DFT results

Crystal; Space group; Method; a-axis resistivity at 300 K [μΩ·cm]; Electrical resistivity along the c axis at 300 K [μΩ·cm]; lab value
tetragonal ScB4; #127; DFT-r2SCAN; 46; 23; -
α-ThSi2-type lanthanum disilicide; -; DFT-r2SCAN; 22; 24; resistivity = 236 μΩ cm (293 K), resistivity = 236 μΩ cm (tetragonal)